Simulation summary

Within DFT-r2SCAN, La12Y11BiO24(O2)12(11-1) surface (space group Cm) is found to have an E_surf of 0.84 J/m^2. A randomly mixed alloy of Cu3Sb0.75As0.25S4 (space group I-42m) was studied in DFT-r2SCAN (remark: The semilocal gap was 0.08 eV narrower at other k-points than at the end members' valleys, so the gap is too wide by about that), where its E_form equals -0.30 eV atom⁻¹. Within r2SCAN+rVV10, BaIn2Se2S2 (space group Cccm) is found to have a bulk modulus B of 33 GPa. Within DFT-r2SCAN, UNp2Pu3N6 (space group C2/m) is found to have a dNN(U–N) of 2.35 Å, a dNN(Np–N) of 2.44 Å and a dNN(Pu–N) of 2.51 Å. Ni6InTe2 (space group I4mm) was studied in DFT-r2SCAN, where its E_form equals -0.11 eV atom⁻¹. N on Se's site in Zn4TeSe3 (space group P-43m) (in the growth that favours it most) was studied in r2SCAN+rVV10 with HSE06 band edges, where its energy of formation for net charge +1 with the electron chemical potential at the VBM equals 3.31 eV, its energy of formation for net charge 0 with the electron chemical potential at the VBM equals 2.53 eV and its energy of formation for net charge -1 with the electron chemical potential at the VBM equals 2.63 eV. Positive charge carriers (holes) in ordered Mg0.5Zn0.5O (space group R-3m) was studied in HSE06 with spin–orbit coupling, where its absolute Seebeck coefficient S(T = 600 K) at doping level N = 1e+18 cm⁻³ equals 847 μV K⁻¹, its absolute Seebeck coefficient S(T = 600 K) at doping level N = 1e+19 cm⁻³ equals 649 μV K⁻¹, its absolute Seebeck coefficient S(T = 600 K) at doping level N = 1e+20 cm⁻³ equals 453 μV K⁻¹ and its absolute Seebeck coefficient S(T = 600 K) at doping level N = 1e+21 cm⁻³ equals 269 μV K⁻¹. Within DFT-r2SCAN, ZrTaNb6 (space group Amm2) is found to have a NN Nb–Nb separation of 2.81 Å, a dNN(Ta–Nb) of 2.88 Å and a dNN(Zr–Nb) of 2.89 Å. Dy2PdGeO6 (space group P-1) was studied in DFT-r2SCAN, where its volumetric mass density equals 8.42 g cm⁻³ and its energy above the lowest-energy combination of other phases equals 63 meV per atom. A randomly mixed alloy of Cd0.1Mg0.9CN2 (space group R-3m) was studied in DFT-r2SCAN, where its E_form equals -0.68 eV atom⁻¹. Within MS-B86bl, Ir2Pt(100) surface (space group I4/mmm) (slab thickness = 6.8 Å) is found to have a calculated band gap of 0.00 eV. Within DFT-r2SCAN, Sr4Ni2O7 (space group C2/m) (remark: the magnetic order is undecided) is found to have a maximum magnetic moment on an individual atom of 0.93 μB, a μ_0M_s of 0.13 T, a modulus of the electron spin polarization P(EF) of 6 % and a FM stabilisation energy against the most favourable competing order of 0.0 meV per magnetic atom.